Computed values

Al3BN4 in Pmn21 was studied in HSE06, where its theoretical minimum direct energy gap equals 6.04 eV.
Within r²SCAN, BaMn2FeH8 in P-3 is found to have a theoretical minimum direct energy gap of 1.81 eV.
SnCl4·3H2O in P21/c was studied in HSE06, where its theoretical minimum direct energy gap equals 4.87 eV, its theoretical Eg^SOC equals 4.86 eV and its theoretical Eg^dir (with SOC) equals 4.86 eV.
Within HSE06, Y3ZrO6 in R-3 is found to have a theoretical minimum direct energy gap of 1.08 eV and a theoretical Eg^SOC of 0.45 eV.
Within HSE06, C8H6Br2Cl2CuN4 in P21/c is found to have a theoretical minimum direct energy gap of 2.69 eV.
Within HSE06, Ca2AtBr3 in R-3m is found to have a theoretical minimum direct energy gap of 4.72 eV, a theoretical Eg^SOC of 4.01 eV and a theoretical Eg^dir (with SOC) of 4.01 eV.
Within HSE06, Sr2BiGaO6 in I4/m is found to have a theoretical minimum direct energy gap of 1.82 eV, a theoretical Eg^SOC of 1.79 eV and a theoretical Eg^dir (with SOC) of 1.85 eV.
Within r²SCAN+rVV10, C14H19NO in P21 is found to have a theoretical minimum direct energy gap of 3.98 eV.